First-principles data

Mn$_{2}$Pt$_{4}$Cu$_{3}$ (C2/m) by r²SCAN => unit cell volume (18 atoms) 249.5 Å³